Computed values

triclinic KGaSnS4 (space group P-1)
functional: r2SCAN+rVV10
energy above the ground-state hull: 31 meV per atom
cohesive energy (E_coh): 3.73 eV atom⁻¹
volumetric mass density: 3.13 g/cm³
E_form (SOC): -0.906 eV atom⁻¹
expt.: KGaSnS4 (cubic, Pa-3): density 3.19 g/cm³ (single crystal, calculated from X-ray cell)

tetragonal Y2MgRu5B2 (space group P4/mbm)
functional: DFT (r2SCAN)
colour parameter L*: 76
a* coordinate in CIELAB color space: 9
color parameter b*: 11
metric chroma C*ab: 15

Cs3SbS3 (space group P213)
functional: r2SCAN+rVV10
centre of gravity of the occupied S 3p states with respect to the top of the valence band: -1.19 eV

monolayer SnS stacked on monolayer In2Se3-tet
functional: HSE06 with r2SCAN's spin-orbit shift
theoretical Eg(bottom layer): 1.50 eV
theoretical Eg(top layer): 2.13 eV

orthorhombic Co2RhPt3 (space group Cmmm)
functional: r2SCAN+SOC
magnetocrystalline anisotropy K: 5.34 MJ/m³
MCA energy: 1.4 meV per magnetic atom
μ₀H_K: 15 T
magnetic hardness parameter √(K/(μ₀M_s²)): 2.88
theoretical maximum energy product: 161 kJ/m³
spin contribution to the magnetization: 0.90 T

BaSrNBr (space group R3m)
functional: r2SCAN+rVV10
energy above the ground-state hull: 0.0 meV per atom
cohesive energy (E_coh): 4.14 eV atom⁻¹
volumetric mass density: 5.09 g/cm³

trigonal Ti2NbO6 (space group P-31m)
functional: r2SCAN+U
mh (∥ ab): 2.8 m_e
c-axis hole mass mh,c: 10 m_e

orthorhombic LiSiPS (space group Pca2_1)
functional: DFT (r2SCAN)
net magnetization: 0.00 Bohr magnetons per atom

hexagonal CrP (space group P6_3/mmc)
functional: DFT (r2SCAN)
mean Bader effective charge QB of Cr: 1.08 e
mean Bader effective charge QB of P: -1.08 e

cubic Pd2Pt6B (space group Fm-3m)
functional: DFT (r2SCAN)
mean Bader basin volume V_Bader of Pd: 14.5 Å^3
mean Bader basin volume V_Bader of Pt: 16.2 Å^3
mean Bader basin volume V_Bader of B: 4.6 Å^3

BiSF (space group Pnma)
functional: HISS
theoretical largest energy gap near the Fermi level: 3.053 eV
theoretical energy gap between occupied and unoccupied states: 3.053 eV

Ag (111) [Fm-3m]/Se (10-10) [P3_121] junction
functional: r2SCAN+rVV10
shortest interatomic distance across the interface: 2.60 Å
interface dipole potential step ΔV: 0.15 eV